Computed values

Calculations on Si incorporated on the Al sublattice (SiAl) in defect chalcopyrite zinc aluminum telluride (2c site (0, 0.5, 0.25)) with r2SCAN+rVV10 with HSE06 band edges yield a number of unpaired electrons (q = +1) of 0.00, a number of unpaired electrons (q = 0) of 1 and a number of unpaired electrons (q = -1) of 0.00.
Calculations on YICl (space group C2/m) with HSE06 yield a calculated single-layer band gap of 1.11 eV.
With r²SCAN, we obtain for Sr2Pd4AlGe3 (space group P-4m2) an imaginary part of the interband dielectric function at 0.5 eV of 84, an imaginary part of the interband dielectric function at 0.75 eV of 50, an imaginary part of the interband dielectric function at 1 eV of 29, an imaginary part of the interband dielectric function at 1.25 eV of 22, an imaginary part of the interband dielectric function at 1.5 eV of 17 and an imaginary part of the interband dielectric function at 2 eV of 12.
With r²SCAN, we obtain for BaPaPO2 (space group P4mm) an energy separation between the two highest valence bands of 0.00 eV.
Calculations on NaGeO(AsO4) (space group C2/c) with r2SCAN shifted to the HSE06 gap yield a long-wavelength index of refraction of 1.79, an ε_∞ of 3.20, an index of refraction n for 589 nm light of 1.81, a Δn(λ → ∞) of 0.048, a birefringence at 589 nm of 0.051 and an Abbe coefficient of 45.
With r²SCAN, we obtain for TiGaAl2 (space group I4/mmm) a stiffness coefficient c11 of 209 GPa, a stiffness coefficient c12 of 104 GPa, a stiffness coefficient c13 of 44.6 GPa, a stiffness coefficient c33 of 236 GPa, a stiffness coefficient c44 of 96.3 GPa and a stiffness coefficient c66 of 141 GPa.
Calculations on MnAlO3 (space group R-3) with r²SCAN (remark: not the ground state) yield a density of electronic states g(E) within roughly 0.2 eV on either side of the Fermi level of 0.563 states/eV per atom, a spin polarization P close to the Fermi level of 100 % and a highest spin magnetic moment among all atomic sites of 3.587 μB.
Calculations on KVHFCl2 (space group Pmmm) with HSE06 yield a highest spin magnetic moment among all atomic sites of 1.907 μB.
With r2SCAN+rVV10, we obtain for glassy (HfO2)0.496(La2O3)0.195(Al2O3)0.18(Y2O3)0.128 (remark: a learned potential made the glass; this method failed its lab check; its conductivities tend to be low) a κ at room temperature in the Allen-Feldman model of 0.790 W m-1 K-1 and an α(300 K) of 0.339 mm²/s.
With r²SCAN, we obtain for La2Pt3AuSi4 (space group P-4m2) a bare plasma frequency ω_pl of 4.81 eV, an rms band velocity at the Fermi level of 6.50 ×10⁵ m/s, a ρ_0λ product of 14.1 ×10⁻¹⁶ Ω m², a lowest plasma frequency ω_p of 3.36 eV, an ω_p,max of 5.39 eV and a resistivity × MFP along the best axis of 11.6 ×10⁻¹⁶ Ω m².
With r²SCAN, we obtain for MoRh5Zn4 (space group P4/mmm) a principal EFG component V_zz at the Mo site of 4.01 ×10²¹ V/m², a Mo quadrupolar asymmetry parameter η_Q of 0.00, an absolute value of the nuclear quadrupole coupling constant of molybdenum of 2.14 MHz and a highest-frequency Mo NQR line of 0.641 MHz.
With HSE06, we obtain for a Mg vacancy (VMg) in calcium magnesium nitride (CaMg2N2) (space group P-3m1) an ε(1-/2-) − E_v of 0.88 eV and an E_c − ε(1-/2-) of 2.37 eV.
Calculations on Ir incorporated on the Mg sublattice (IrMg) (4-fold site) in dimagnesium silicate (Mg2SiO4) (space group Cmc2_1) (1 out of 12) with r2SCAN+rVV10 yield a cell spin magnetic moment of 1 μB and a highest spin magnetic moment among all atomic sites of 0.573 μB.
With r2SCAN with HSE06 band edges, we obtain for a Ni interstitial defect (Ni_i) in aluminium nitride (AlN) a luminescence band width at room temperature for capture of an electron by the defect with charge +1 of 0.61 eV.
Calculations on the tetragonal K2PdCl4(001)/rhombohedral IrF3(10-11) interface with r2SCAN+rVV10 with HSE06 band edges yield a valence-band edge of K2PdCl4 above that of IrF3 of -1.25 eV and a conduction-band edge of K2PdCl4 above that of IrF3 of -1.43 eV.
Calculations on La2NiSnN (space group P2_1/m) with r²SCAN yield a distance between the nearest nickel and nitrogen atoms of 1.88 Å, a distance between the nearest lanthanum and nitrogen atoms of 2.41 Å and a distance between the nearest nickel and tin atoms of 2.57 Å.